First-principles data

formula  symmetry  method  result
Sr2Sc4SO7  C2/m, monoclinic  MACE-MPA-0 (machine-learned potential)  unit-cell volume 387.3 Å³; number of formula units Z 2
Sr2PAt  R-3m, rhombohedral  r²SCAN  cell volume V (hexagonal axes, Z = 3) 432.5 Å³; volume per atom 36.04 Å³